formula; symmetry; functional; result
half-Heusler BiLuNi; F-43m; r²SCAN; "volume of the unit cell 258.0 Å³; number of formula units Z 4"
NaFeO2·H2O; P212121; r2SCAN+rVV10; "cell volume V 278.3 Å³; number of formula units Z 4; volume per atom 9.940 Å³"
C16ScTa8Ti7; P-1; r²SCAN; "unit cell volume (Z = 1) 344.3 Å³; volume per atom 10.76 Å³"
Mo3W; Fm-3m; optB88-vdW; unit cell volume (16 atoms) 253.3 Å³
Ta3Fe2Ge; Fd-3m; GGA-PBE; volume of the unit cell (96 atoms) 1425 Å³
Cu6Se8TaV; P-4m2; GGA-PBEsol; "volume of the unit cell 342.4 Å³; number of atoms in the cell 16"
BaTe4Y3; R-3m; r2SCAN+rVV10; "conventional cell volume (hexagonal axes) 763.2 Å³; number of formula units Z 3"
CoNa4O4; P21/c; r²SCAN; volume of the unit cell (Z = 4) 489.6 Å³
Y2Au2Te; Amm2; r2SCAN-L; volume of the unit cell (Z = 2) 267.6 Å³
Fe5Mn3Pt2; R-3m; PET-OMat-S (machine-learned potential); "cell volume (hexagonal axes) 366.4 Å³; number of formula units Z 3; volume per atom 12.21 Å³"
Mg2OS; P4/mmm; GGA-PBEsol; "cell volume V 55.03 Å³; number of atoms in the cell 4; volume per atom 13.76 Å³"
TaNbN2; P-6; MACE-MPA-0 (machine-learned potential); "cell volume V 137.7 Å³; number of formula units Z 3"
NbS4Ta; R3m; optB86b-vdW; "volume of the conventional unit cell (hexagonal axes) 343.0 Å³; number of formula units Z 3"
Sr2GaSi; Amm2; r²SCAN; "unit cell volume (8 atoms) 235.4 Å³; volume per atom 29.42 Å³"
B20 CoSi; P213; r2SCAN-L; unit cell volume (8 atoms) 85.60 Å³
Pb4Se5Sn; R-3m; SG4; "unit cell volume (hexagonal axes) 832.5 Å³; number of atoms in the cell 30"